{"formula": "Zr₃AlN", "sg": "Cmcm, No. 63", "xc": "HSE06", "unit cell volume [Å³]": 346.5, "number of atoms in the cell": 20}
{"formula": "La2InNiB2N2", "sg": "P-4m2", "xc": "SCAN", "unit cell volume (8 atoms) [Å³]": 115.7}
{"formula": "NiAs-type NiBi", "xc": "r²SCAN", "unit cell volume [Å³]": 76.99, "number of atoms in the cell": 4}
{"formula": "SnSi₅", "sg": "P3m1, No. 156", "xc": "GFN1-xTB (tight binding)", "unit cell volume (Z = 1) [Å³]": 140.4}
{"formula": "Ni2VSi", "sg": "Pmm2", "xc": "PW91", "unit cell volume (Z = 1) [Å³]": 46.85}
{"formula": "rock salt ScS", "xc": "PBEsol", "unit cell volume [Å³]": 136.2, "number of atoms in the cell": 8, "volume per atom [Å³]": 17.02}
{"formula": "NbW4Mo", "sg": "Amm2", "xc": "PBEsol", "unit cell volume [Å³]": 190.5, "number of formula units Z": 2, "volume per atom [Å³]": 15.88}
{"formula": "Fe₂Te₃Se", "sg": "Pm, No. 6", "xc": "r²SCAN", "unit cell volume [Å³]": 142.8, "number of atoms in the cell": 6}
{"formula": "pyrite-type PbO2", "sg": "Pa-3", "xc": "SevenNet-l3i5 (machine-learned potential)", "unit cell volume [Å³]": 161.6, "number of formula units Z": 4}
{"formula": "D022 TaAl₃", "sg": "I4/mmm, No. 139", "xc": "SCAN", "unit cell volume (8 atoms) [Å³]": 123.8}
{"formula": "bcc In", "xc": "SevenNet-0 (machine-learned potential)", "unit cell volume (2 atoms) [Å³]": 55.68}
{"formula": "SnSb₂O₆", "sg": "C2/c, No. 15", "xc": "HSE06", "unit cell volume [Å³]": 459.2, "number of atoms in the cell": 36}
{"formula": "Be₂(NH₃)B₄N₄F₄", "sg": "R3, No. 146", "xc": "r2SCAN+rVV10", "unit cell volume (hexagonal axes) [Å³]": 535.7, "number of formula units Z": 3}
{"formula": "Pb₃MgSe₄", "sg": "I4/mmm, No. 139", "xc": "GFN1-xTB (tight binding)", "unit cell volume (Z = 2) [Å³]": 399.8, "volume per atom [Å³]": 24.99}
{"formula": "In₄N₂PAs", "sg": "I4̄2m, No. 121", "xc": "HSE06", "unit cell volume (16 atoms) [Å³]": 330.3}
{"formula": "Co3IrGe3Sb6Se3", "sg": "R3", "xc": "r2SCAN+rVV10", "unit cell volume (hexagonal axes, Z = 3) [Å³]": 1005}
{"formula": "GeBiSbTe₄", "sg": "I4̄m2, No. 119", "xc": "PBE", "unit cell volume [Å³]": 468.9, "number of formula units Z": 2}
{"formula": "ScLiSe2", "sg": "R3m", "xc": "PBEsol", "unit cell volume (hexagonal axes) [Å³]": 265.1, "number of formula units Z": 3}
{"formula": "Ta3Te4", "sg": "P63/m", "xc": "r²SCAN", "unit cell volume (Z = 2) [Å³]": 366.1}
{"formula": "cubic Mo₄GaSe₈", "xc": "SevenNet-l3i5 (machine-learned potential)", "unit cell volume (Z = 4) [Å³]": 1094}
{"formula": "NbZrRuC", "sg": "P-6m2", "xc": "PET-MAD-S 1.6 (machine-learned potential)", "unit cell volume [Å³]": 117.5, "number of formula units Z": 2, "volume per atom [Å³]": 14.69}
{"formula": "MnGe(BO₃)₂", "sg": "P312, No. 149", "xc": "r2SCAN+U", "unit cell volume (10 atoms) [Å³]": 93.30}
{"formula": "Zr6RuSe2", "sg": "P-62m", "xc": "HSE06", "unit cell volume (Z = 1) [Å³]": 177.2}
{"formula": "Sr₂ZnSn₂OS₆", "sg": "P4̄2₁m, No. 113", "xc": "SCAN", "unit cell volume (24 atoms) [Å³]": 591.1}
{"formula": "rock salt HfN", "sg": "Fm3̄m, No. 225", "xc": "PBE", "unit cell volume (Z = 4) [Å³]": 93.81}
{"formula": "MgCuNiF₆", "sg": "P3̄1c, No. 163", "xc": "PBE+U", "unit cell volume (18 atoms) [Å³]": 204.5, "volume per atom [Å³]": 11.36}
{"formula": "alpha-Co", "xc": "SevenNet-0 (machine-learned potential)", "unit cell volume [Å³]": 21.56, "number of atoms in the cell": 2, "volume per atom [Å³]": 10.78}
{"formula": "SrCaTe₂", "sg": "P4/mmm, No. 123", "xc": "PBEsol", "unit cell volume [Å³]": 134.9, "number of atoms in the cell": 4}
{"formula": "KGdRu₄Ge₄", "sg": "P4/mmm, No. 123", "xc": "PBE", "unit cell volume [Å³]": 198.1, "number of atoms in the cell": 10}
{"formula": "Ca₂Pb", "sg": "Pnma, No. 62", "xc": "PET-OMat-S+D3(BJ) (machine-learned potential)", "unit cell volume (Z = 4) [Å³]": 364.4}
{"formula": "Li₂TiP₂", "sg": "I4̄2d, No. 122", "xc": "r2SCAN+rVV10", "unit cell volume (Z = 4) [Å³]": 378.0}
{"formula": "NaUCl₆", "sg": "C2/m, No. 12", "xc": "r2SCAN+rVV10", "unit cell volume (16 atoms) [Å³]": 454.4}